We ran r2SCAN on cubic MgHfIrGa [F4̄3m] and found that its reflectivity at 450 nm is 43 %, its reflectivity at 550 nm is 45 %, its reflectivity at 633 nm is 46 % and its reflectivity at 650 nm is 47 %.
We ran r2SCAN on orthorhombic ZrNb₂C₃ [Immm] and found that its formation enthalpy is -0.77 eV/atom.
We ran HSE06 on a P-for-Se substitution in monoclinic TeSe₅ [C2] (Wyckoff position 2b at (0, 0.95, 0.5)) and found that its E(+/-) - E_VBM is 0.52 eV and its E_CBM - E(+/-) is 0.86 eV.
We ran r2SCAN on tetragonal SrNb₄O₆ [P4/mmm] and found that its T_c (μ* = 0.10) is 0.47 K and its T_c (μ* = 0.16) is 0.00 K.
We ran r²SCAN+rVV10 on hexagonal Y₂ReAl₃(202̄1) [P6₃/mmc] and found that its surface energy per unit area is 1.85 J m-2.
When orthorhombic Zr₃CoCu₂ [Cmmm] is calculated with r2SCAN, the elastic stiffness C44 is 55.0 GPa, the elastic stiffness C55 is 52.9 GPa and the elastic stiffness C66 is 32.0 GPa.
We ran HSE06, of the electrons alone, at long wavelengths on rhombohedral CaScTaNbO₃N₃ [R3] and found that its n_max − n_min is 0.263 and its index of refraction is 2.575.
When perovskite HoScO₃ is calculated with r2SCAN, the holmium 5d occupation number per atom is 1.2, the mean energy of the filled holmium 5d states measured from the valence band edge is -2.29 eV, the scandium 3d occupation number per atom is 1.2, the mean energy of the filled scandium 3d states measured from the valence band edge is -2.30 eV, the oxygen 2p occupation number per atom is 5.0 and the mean energy of the filled oxygen 2p states measured from the valence band edge is -1.68 eV.
When tetragonal MnFeCo₂Ir₂Ga₂ [P4̄m2] is calculated with r2SCAN, the on-site magnetic moment m_Mn is 3.41 μB, the on-site magnetic moment m_Fe is 3.11 μB, the on-site magnetic moment m_Co is 1.50 μB and the on-site magnetic moment m_Ir is 0.23 μB.
When monoclinic BiBO₃ [P2₁/c] is calculated with r2SCAN, the electron polaron level depth (E_CBM − ε_pol) is 2.32 eV, the electron self-trapping energy is 0.75 eV and the depth of the self-trapped electron level on Bi is 2.32 eV.
When holes in the valence band of tetragonal LaScO₂S [P4mm] is calculated with r²SCAN with spin–orbit coupling, the (S²σ/τ)_max at room temperature is 8.7 ×10¹⁰ W/(m K² s), the (S²σ/τ)_max at T = 600 K is 25 ×10¹⁰ W/(m K² s) and the (S²σ/τ)_max at T = 900 K is 40 ×10¹⁰ W/(m K² s).
We ran r2SCAN on tetragonal V₂CoRh [P4/mmm] and found that its reflectivity at 450 nm is 65 %, its reflectivity at 550 nm is 65 %, its reflectivity at 633 nm is 65 % and its reflectivity at 650 nm is 65 %.
When Pnma Co2Si(001) on P63mc AlN(11-20) is calculated with r²SCAN+rVV10, the shortest nearest-neighbor distance across the interface is 1.82 angstrom and the interface dipole (ID) is 0.690 eV.
When YbBiGeO5 [Pbca] is calculated with r2SCAN, the Yb-projected spin moment magnitude from a calculation with spin-orbit coupling is 0.86 μB.
When trigonal AgCrIrO₆ [P3̄1c] is calculated with r2SCAN, the electric field gradient V_zz at Ag is 5.53 ×10²¹ V/m², the electric field gradient V_zz at Cr is 1.55 ×10²¹ V/m², the Cr quadrupolar coupling constant C_Q (absolute value) is 5.62 MHz and the highest Cr NQR frequency is 2.88 MHz.
We ran r²SCAN+rVV10 on the NiSi₂(111)/ML PdS₂ junction (remark: the sheet didn't stay whole) and found that its energy per unit area to separate the interface into unrelaxed slabs is 1.493 J m-2, its height of the monolayer above the substrate surface is 2.449 angstrom, its WF of the contact is 4.690 eV and its ΔE_vac on adding the sheet is 0.225 eV.
We ran r2SCAN on Ag2Au2Zn7 [C2/m] and found that its σ_abs/V for a small spherical nanoparticle in water at λ = 400–700 nm is 13 μm²/μm³ and its σ_abs/V for a small spherical nanoparticle in water at λ = 700–1350 nm is 2.3 μm²/μm³.
When rhombohedral Ag₃AsS₃ [R3c] is calculated with HSE06 with spin–orbit coupling, the Seebeck coefficient α at 900 K without doping is -2 μV K⁻¹.
When C2/m Sb2AsS2(20-1) on R3m BaTiO3(11-20) is calculated with r²SCAN+rVV10, the ideal work of separation is 0.530 J m-2, the shortest nearest-neighbor distance across the interface is 2.52 angstrom and the interface dipole (ID) is 0.679 eV.
When hexagonal HfPdIn [P6̄2m] is calculated with r2SCAN, the color coordinate L* is 79, the a* value is -4, the b* value is 5 and the C* is 6.
We ran MS2 on rhombohedral Co₃Sn₂S₂ [R3̄m] and found that its longitudinal sound velocity is 5.12 km s⁻¹, its transverse sound velocity is 2.95 km s⁻¹ and its Debye temp. is 390 K.
When cubic Co₂PtS₄ [Fd3̄m] is calculated with HSE06, the calculated electronic band gap is 0.00 eV.
When SiO2 [C2/c] is calculated with r2SCAN, the electric field gradient V_zz at Si is 0.51 ×10²¹ V/m² and the EFG asymmetry parameter η at the Si site is 0.43.
When orthorhombic Co₂PtNi₄(100) [Imm2] (slab thickness = 3.8 Å) is calculated with WC, the net magnetic moment μ is 1.05 Bohr magnetons per atom.